DFT-r2SCAN gives orthorhombic Rh3Zn (space group Imm2) (+0.75% biaxial strain parallel to (100)) a longest distance from Zn to its first shell of neighbours of 2.740 Å and a strain normal to the (100) plane of -0.548 %.